DFT (PBE) predicts that NiPdGe (P4/nmm, tetragonal) has a formation energy of -0.46 eV per atom.

DFT (PBE) gives Cs4AuInSn3 (Cc) a formation energy of -0.33 eV per atom.